[r²SCAN] FeSi (space group Pm-3m), +2% biaxial strain in the (110) plane, other dimensions held (remark: doubtful): mean Fermi velocity = 1.524 10⁵ m/s
[r2SCAN+rVV10 shifted to the HSE06 gap] Cs4PaSe4 (space group I-42m): refractive index at long wavelengths = 1.88, electronic permittivity = 3.52, refractive index at 589 nm = 1.93, birefringence at long wavelengths = 0.011, birefringence at 589 nm = 0.012, Abbe number = 20
[r²SCAN] Mg2La contact to AlN(000-1): interface energy = 0.66 J/m²
[r²SCAN] tetragonal BeCdSe2 (space group P-4m2, #115), (001) plane strained biaxially by -0.5%: strain normal to the (001) plane = 0.510 %